DFT results

| compound | symmetry | method | cell volume V (4 atoms) [Å³] |
|---|---|---|---|
| Au | Fm-3m | SevenNet-0 (machine-learned potential) | 72.58 |